| crystal | space group | case | method | sulfur adsorption energy E_ads at the HSE06-D4 level [eV] |
|---|---|---|---|---|
| AgCu4Th | F-43m, #216 | (111) slab | the study of adsorption in HSE06+D4 (starting from r2SCAN's structures) | -2.58 |